Calculated properties

HSE06 run on Zn4O(SeO4)3 (F-43c, no. 219) finished: energy of formation = -1.02 eV per atom
r2SCAN run on Na2H2I3Br (Fmm2) finished: energy of formation = -0.86 eV per atom